First-principles data

Within DFT-r2SCAN, cubic Mg3GeN (space group Pm-3m, #221) is found to have a volume of the unit cell of 76.10 Å³ and a number of formula units Z of 1.
Within DFT-PBE, orthorhombic HfCdO3 (space group Cmcm, #63) is found to have a cell volume (Z = 4) of 253.2 Å³.
Within r2SCAN+rVV10, monoclinic Sr8B7O2N11S4 (space group C2, #5) is found to have a cell volume V (Z = 2) of 1059 Å³.
monoclinic AgF5 (space group P21/c, #14) was studied in DFT-PBE, where its cell volume V equals 204.7 Å³ and its number of atoms in the cell equals 12.
trigonal HfTe2 (space group P-3m1, #164) was studied in PBE+D3(BJ), where its volume of the conventional unit cell (Z = 1) equals 85.62 Å³.
cubic Mg3SbBr3 (space group Pm-3m, #221) was studied in r2SCAN+rVV10, where its unit cell volume (7 atoms) equals 180.2 Å³ and its volume per atom equals 25.74 Å³.
Within revTPSS, rhombohedral In5AsSb4 (space group R3m, #160) is found to have a unit cell volume (hexagonal axes) of 1014 Å³, a number of formula units Z of 3 and a volume per atom of 33.79 Å³.
orthorhombic ZnBaSiS4 (space group I222, #23) was studied in r2SCAN+rVV10, where its unit cell volume equals 346.1 Å³ and its number of atoms in the cell equals 14.